Calculations on Ta2CrFe (Pm-3m) with DFT-r2SCAN yield a cell volume (16 atoms) of 230.9 Å³.
Calculations on CdSb2O6 (P-31m) with r²SCAN+rVV10 yield a cell volume (9 atoms) of 114.2 Å³.
Calculations on ilmenite-type ZnSiO3 (R-3) with PET-MAD-S 1.6 (machine-learned potential) yield a cell volume (hexagonal axes) of 268.4 Å³, a number of atoms in the cell of 30 and a volume per atom of 8.946 Å³.
With DFT-r2SCAN, we obtain for LaCo3P2 (Pmmn) a cell volume (Z = 6) of 505.8 Å³.
Calculations on CuAuBiSn2 (P3m1) with DFT (LDA) yield a cell volume (5 atoms) of 111.9 Å³.
With GFN1-xTB (tight binding), we obtain for MoW3S7Te (P3m1) (remark: doubtful: it relaxed to a cell whose proportions differ from the given one's by over 8%) a cell volume of 208.4 Å³ and a number of formula units Z of 1.
With DFT-PBE, we obtain for Co3S4 (Fd-3m) a cell volume of 801.6 Å³ and a number of formula units Z of 8.
Calculations on Ti3ZrNb2N6 (P3m1) with PET-OMat-S (machine-learned potential) yield a cell volume (12 atoms) of 126.1 Å³ and a volume per atom of 10.51 Å³.
With DFT-r2SCAN, we obtain for TaP (P21/m) (remark: doubtful: the differences between the cells may be largely numerical noise or rounding) a cell volume (4 atoms) of 62.14 Å³.
With DFT-PBEsol, we obtain for BaCa2PN (Cc) a cell volume (Z = 4) of 472.6 Å³ and a volume per atom of 23.63 Å³.
With SevenNet-l3i5 (machine-learned potential), we obtain for ZnHgTe2 (R3m) a cell volume (hexagonal axes) of 397.1 Å³, a number of atoms in the cell of 12 and a volume per atom of 33.10 Å³.
With PET-OMAD-S+D3(BJ) (machine-learned potential), we obtain for Al3BNP3 (Cm) a cell volume (16 atoms) of 241.0 Å³.
With DFT-PBEsol, we obtain for Ca3AsBi (Pm-3m) a cell volume (Z = 1) of 161.8 Å³.
With MACE-MPA-0 (machine-learned potential), we obtain for TiFe2Ga (Fm-3m) a cell volume (16 atoms) of 199.8 Å³ and a volume per atom of 12.48 Å³.
With DFT-PBEsol, we obtain for SrSnHf2O6 (P4/mmm) a cell volume of 139.2 Å³, a number of formula units Z of 1 and a volume per atom of 13.92 Å³.
Calculations on trigonal Se (P3221) with DFT-r2SCAN yield a cell volume (3 atoms) of 87.21 Å³.
With DFT-r2SCAN, we obtain for Sr4Pt3Ge5 (R3) a cell volume (hexagonal axes, 36 atoms) of 880.9 Å³ and a volume per atom of 24.47 Å³.
Calculations on Ca2IrCu3Ge4 (P-4m2) with DFT-r2SCAN yield a cell volume (10 atoms) of 174.1 Å³.
Calculations on YNi5P3 (Cmcm) with DFT-r2SCAN yield a cell volume of 463.0 Å³ and a number of formula units Z of 4.
With MACE-MPA-0 (machine-learned potential), we obtain for Sn4Ge2Si3C3 (P1) a cell volume of 234.9 Å³ and a number of formula units Z of 1.
With DFT-r2SCAN, we obtain for CuFe2S3Br (Cm) a cell volume of 295.8 Å³ and a number of atoms in the cell of 14.
Calculations on SrPd2Ag4 (I4/mmm) with DFT-r2SCAN yield a cell volume of 269.6 Å³ and a number of formula units Z of 2.
Calculations on NbV2 (Fd-3m) with DFT-r2SCAN yield a cell volume of 361.9 Å³ and a number of formula units Z of 8.
With GFN1-xTB (tight binding), we obtain for CuPt-ordered Ga2PAs (R3m) a cell volume (hexagonal axes, 12 atoms) of 278.1 Å³ and a volume per atom of 23.17 Å³.
With DFT-r2SCAN, we obtain for Li2SiN4S (I-4) a cell volume of 151.2 Å³, a number of formula units Z of 2 and a volume per atom of 9.450 Å³.
With DFT-PBE, we obtain for InGaSn4P2 (P-6m2) a cell volume (8 atoms) of 198.4 Å³.
With DFT (LDA), we obtain for alpha-NaS a cell volume (12 atoms) of 248.7 Å³.
Calculations on pyrite-type RhSe2 with DFT-PBEsol yield a cell volume of 215.2 Å³ and a number of formula units Z of 4.
With DFT-PBE, we obtain for TaNi2 (I4/mmm) a cell volume (Z = 2) of 79.09 Å³ and a volume per atom of 13.18 Å³.
Calculations on Fe2NiPt4In (Fmmm) with MACE-MPA-0 (machine-learned potential) yield a cell volume of 955.3 Å³ and a number of atoms in the cell of 64.
With PBE+U, we obtain for CuAlTe2 (R-3m) a cell volume (hexagonal axes, Z = 3) of 351.1 Å³ and a volume per atom of 29.26 Å³.
With MACE-MPA-0 (machine-learned potential), we obtain for VAsF (Cmmm) (remark: not the ground state) a cell volume of 211.5 Å³ and a number of atoms in the cell of 12.